crystal & space group & theory & remark & magnetic moment [μB/formula unit] \\
\hline
TiGe$_7$O$_{16}$ & No. 3 & DFT (r2SCAN) & - & 0.00 \\
FeO(OH) & No. 160 & DFT (r2SCAN) & - & 0.00 \\
RbSb4F13 & I4/m & r2SCAN+D3 & - & 0.00 \\
ScTiCo$_2$ & No. 123 & DFT (r2SCAN) & - & 1.11 \\
ScPt & No. 194 & DFT (r2SCAN) & - & 0.00 \\
NaMn5F12 & Cmmm & DFT (r2SCAN) & another spin order may be lower & 23.99 \\
Y8AlSi2O16(AsO4) & P1 & DFT (r2SCAN) & - & 0.00 \\
Zr$_2$IrSn & No. 2 & DFT (r2SCAN) & - & 0.00 \\
TiMoS$_2$Te$_2$ & No. 187 & HLE17 & - & 0.07 \\
Ba$_2$ZnAlSi$_2$ & No. 25 & DFT (r2SCAN) & - & 0.70 \\
Mg$_2$Ga$_5$ & No. 139 & DFT-PBE & - & 0.00 \\
Ni$_2$Cu$_3$Ag$_3$Al$_2$ & No. 6 & DFT-PBEsol & - & 0.28 \\